Computed values

MoLaO4 in C2/c, compare: mixture
functional: LDA against the same mixture relaxed again
E(compound) − E(competing-phase mixture) in DFT-LDA: 53 meV per atom

Zr4N3 in C2/m, compare: mixture
functional: LDA against the same mixture relaxed again
E(compound) − E(competing-phase mixture) in DFT-LDA: -21 meV per atom